Computed values

When alpha-SnS in Pnma is calculated with vdW-DF-cx, the volume of the unit cell is 189.4 Å³, the number of atoms in the cell is 8 and the volume per atom is 23.68 Å³.

We ran SevenNet-0 (machine-learned potential) on VCrW in Fmm2 and found that its volume of the unit cell (Z = 4) is 163.4 Å³ and its volume per atom is 13.61 Å³.